Simulation summary

B2 HfPt in Pm-3m by r2SCAN+rVV10 => unit cell volume 36.03 Å³, number of formula units Z 1
orthorhombic ScBiO4 in No. 65 by GGA-PBEsol => unit cell volume 154.3 Å³, number of formula units Z 2, volume per atom 12.86 Å³